Task: estimate the r2SCAN result for GaCuLa (space group P-6m2).
Answer: volume 22.1 Å³/atom

Task: estimate the r2SCAN+rVV10 result for a neutral missing aluminum atom in ordered AlSb0.5As0.5 (space group P-4m2) (Al-rich growth conditions).
Answer: E_f (unrelaxed) 3.91 eV

Q: What does r2SCAN+rVV10 give for Cs2WS4 (space group Pnma)?
A: The mean on-site interatomic force constant (IFC) for Cs is 29 N/m, the mean on-site interatomic force constant (IFC) for W is 569 N/m and the mean on-site interatomic force constant (IFC) for S is 149 N/m.

Q: What does r2SCAN give for GaCuSeS (space group Cc)?
A: The conduction-band Fröhlich electron–phonon coupling constant is 0.193, the electron polaron binding energy Ep is 6.8 meV, the electron polaron mass is 0.13 m₀, the Frohlich coupling strength for holes is 0.397, the E_bind of the hole polaron is 14 meV and the average energy of the polar longitudinal-optic modes is 35 meV.

Task: estimate the r2SCAN+U result for the (001) facet of Ni2Ag2TeO6 (space group C2/m) (half a layer of Ag termination above 3 O).
Answer: direction-averaged surface stress (tensile positive) -0.3 N/m

Task: estimate the r2SCAN+U shifted to the HSE06 gap result for SrPb2CrF8 (space group P-1).
Answer: refractive index extrapolated to infinite wavelength 1.66, optical permittivity ε_opt 2.76, refractive index n (λ = 589 nm) 1.68, optical anisotropy Δn in the long-wavelength limit 0.009, birefringence at 589 nm 0.009 and Abbe number 42

Task: estimate the r2SCAN result for GaCuSiSe4 (space group I-4) (T = 600 K).
Answer: 100 × F_cubic/F_harmonic at classical thermal displacements 26, % of heat-carrying phonon scattering from 4ph processes 18 and off-diagonal contribution to lattice thermal conductivity in percent 4

Task: estimate the r2SCAN+rVV10 result for C12H6N4 (space group P2_1/c).
Answer: energy offset between the first and second valence bands 0.00 eV

Task: estimate the r2SCAN result for AlNi2Tm2 (space group Immm).
Answer: partial DOS of Tm 5d states at EF per eV and Tm atom 0.48, partial DOS of Ni 3d states at EF per eV and Ni atom 0.43 and partial DOS of Al 3p states at EF per eV and Al atom 0.59

Q: What does TASK give for PbNbSn2O6 (space group P4mm)?
A: The electronic density of states near the Fermi level (within about 0.2 eV) is 0.124 states/eV per atom.

Q: What does r2SCAN+U give for nickel(II) chromate (space group C2/m)?
A: The occupation n_3d per Ni atom is 8.1, the Ni 3d-band center vs. VBM (occupied states) is -2.64 eV, the occupation n_3d per Cr atom is 3.9, the Cr 3d-band center vs. VBM (occupied states) is -4.11 eV, the occupation n_2p per O atom is 4.8 and the O 2p-band center vs. VBM (occupied states) is -2.87 eV.

Q: What does r2SCAN+rVV10 with HSE06 band edges give for cubic strontium titanate (100) covered by tantalum nitride (10-10) [P-6m2] (remark: this method failed a lab check: a barrier's change between two metals on one substrate)?
A: The barrier height ΦBn is 0.19 eV and the barrier height ΦBp is 3.15 eV.

Task: estimate the r2SCAN+rVV10 result for B1 lithium fluoride (100) on top of cubic magnesium aluminate (110), lattice match 2.
Answer: work of separation 0.654 J/m^2, shortest interfacial contact distance 1.86 Å and interface dipole Δ -1.16 eV

Task: estimate the r2SCAN+U+rVV10 result for MnHgTl2Cl6 (space group C2/m).
Answer: effective hole mass parallel to b 0.44 m₀ and hole effective mass along c 0.54 m₀

Task: estimate the r2SCAN+rVV10 result for ScDySb (space group P4/nmm).
Answer: DOS at EF 0.63 per eV per atom

Q: What does r2SCAN give for YAu2ZnAl2 (space group P-3m1)?
A: The occupation n_3p per Al atom is 2.7 and the DOS-weighted average of E − EF over occupied Al 3p states is -3.64 eV.

Q: What does r2SCAN+rVV10 give for C22H18 (space group P-1)?
A: The shortest C–H distance is 1.08 Å and the shortest C–C distance is 1.39 Å.

Task: estimate the r2SCAN+D3(BJ)-ATM result for NaCuSe (space group Cmcm) (at 2 GPa).
Answer: softest optical mode frequency at q = 0 (negative if unstable) 52.92 cm-1, orientationally averaged electronic relative permittivity εr,∞ 6.145 and directionally averaged long-wavelength refractive index 2.479

Q: What does r2SCAN give for SnV3 (space group Pm-3n)?
A: The net spin moment is 0.00 μB per atom.

Task: estimate the TASK result for Zn2YLaAs2O2 (space group P4mm) (SL with (m, n) = (1, 1)).
Answer: orientationally averaged effective hole mass (harmonic average) 0.395 m₀ and median energy of optical transitions 5.212 eV

Task: estimate the HSE06 result for crednerite MnCuO2 (temperature: 300) (remark: without scattering by spins).
Answer: BTE-calculated κ_latt in the direction of easiest heat flow at 300 K (DFT-HSE06) 32.51 W m⁻¹ K⁻¹, mean lattice contribution to the thermal conductivity at 300 K with all elements monoisotopic (Boltzmann equation, HSE06) 24.81 W m⁻¹ K⁻¹, lattice contribution to the a-axis thermal conductivity at 300 K (HSE06 + BTE) 9.71 W m⁻¹ K⁻¹, lattice contribution to the thermal conductivity along b at 300 K (Boltzmann transport, HSE06 hybrid functional) 32.51 W m⁻¹ K⁻¹ and HSE06 κph(300 K) along the crystallographic c axis from the Peierls–Boltzmann equation 30.84 W m⁻¹ K⁻¹

Q: What does r2SCAN give for Ga2Mn2Si (space group P-3m1)?
A: The magnetization is 0.77 T and the Fermi-level spin polarization is -32 %.

Task: estimate the r2SCAN+U result for NiZnSr3O6 (space group R-3c) (T = 300 K).
Answer: κ_lat (a axis) 4.1 W m⁻¹ K⁻¹, κ_lat (b axis) 4.1 W m⁻¹ K⁻¹ and κph ∥ c 5.6 W m⁻¹ K⁻¹

Task: estimate the AM05 result for Co2NiGe2 (space group R3m).
Answer: electronic density of states near the Fermi level (within about 0.2 eV) 0.496 states/eV per atom

Q: What does r2SCAN+rVV10 with HSE06 band edges give for a substitutional zirconium impurity at the indium site in wurtzite indium(III) antimonide (space group P6_3mc)?
A: The charge-state transition level (+/0) referenced to the VBM is 0.37 eV and the charge-state transition level (+/0) under the CBM is 0.00 eV.

Q: What does r2SCAN give for Zr3Ni2RhGa3 (space group P-62m)?
A: The electric field gradient (EFG) Vzz at zirconium nuclei is -1.48 ×10²¹ V/m², the η of the EFG at Zr is 0.19, the magnitude of CQ(Zr) is 6.31 MHz, the highest-frequency Zr NQR line is 1.88 MHz, the electric field gradient (EFG) Vzz at nickel nuclei is 6.36 ×10²¹ V/m² and the η of the EFG at Ni is 0.00.

Task: estimate the r2SCAN result for Pd2CaSi (space group Pnma).
Answer: ⟨q_Bader⟩(Ca) 1.39 e, ⟨q_Bader⟩(Pd) -0.77 e and ⟨q_Bader⟩(Si) 0.14 e

Task: estimate the r2SCAN result for the (211) facet of Y4Ge3 (space group I-43d) (half a layer of Y termination above Y and Ge).
Answer: average surface energy 1.34 J/m^2 and isotropic part of the mean tensile surface stress 0.6 N/m

Q: What does HSE06 give for ZnSrBaN2 (space group I4mm)?
A: The calculated bandgap is 1.54 eV.

Q: What does r2SCAN+rVV10 give for CeLa3Na4S8 (space group R-3m) (T = 600 K)?
A: The κ_lat (a axis) is 2.0 W m⁻¹ K⁻¹, the κ_lat (b axis) is 2.0 W m⁻¹ K⁻¹ and the κph ∥ c is 1.1 W m⁻¹ K⁻¹.

Task: estimate the r2SCAN+U result for VNb6In2Cl18 (space group R-3).
Answer: hole effective mass in the ab plane 0.97 m₀ and hole effective mass along c 0.55 m₀

Q: What does Boltzmann equation in PET-MAD, on a structure that the potential relaxed and DFT didn't give for MgV2O6 (space group C2/m) (temperature: 300)?
A: The off-diagonal fraction κOD/κL at 300 K (phonon Boltzmann transport, MLFF) is 12.76 %, the fraction of the scattering of heat-carrying phonons arising from four-phonon (4ph) processes at 300 K in a Boltzmann transport calculation with a machine learning interatomic potential (MLIP) is 10.8 %, the MFP below which phonons contribute 50% of κ_lat at 300 K (ML potential, BTE) is 4.8 nm, the κ_lat (a axis, 300 K, MLIP-BTE) is 3.77 W m⁻¹ K⁻¹, the lattice thermal conductivity along the b axis at 300 K from the Boltzmann transport equation with a machine-learning potential is 6.19 W m⁻¹ K⁻¹ and the lattice thermal conductivity κL in the c direction at 300 K from the phonon BTE with a machine learning interatomic potential is 3.84 W m⁻¹ K⁻¹.